Simulation summary

Crystal & Symmetry & Method & Result \\
\hline
CdFeO4 & P2/c & r²SCAN & volume of the unit cell 135.1 Å³; number of atoms in the cell 12 \\
tetragonal PdO & - & PBEsol & cell volume 49.69 Å³; number of formula units Z 2 \\
Ni$_4$Al$_7$Se$_2$ & R$\bar{3}$m & r²SCAN & cell volume (hexagonal axes, 39 atoms) 638.0 Å³ \\
Zr$_3$Fe$_2$CoGa$_3$ & P$\bar{6}$ & r²SCAN & unit cell volume (Z = 1) 137.9 Å³ \\